Simulation summary

[r2SCAN+D3(BJ)-ATM] BiSF (P63mc, #186): average volume per atom = 21.4 Å³/atom
[DFT-HSE06] Nb2CoCu (I4/mmm), -3% uniaxial strain along [110]: average volume per atom = 14.2 Å³/atom
[DFT-r2SCAN] FeRbH4 (C2/m, #12): average volume per atom = 12.5 Å³/atom
[DFT-r2SCAN] FeMn2Nb3 (P4/mmm, #123): average volume per atom = 14.3 Å³/atom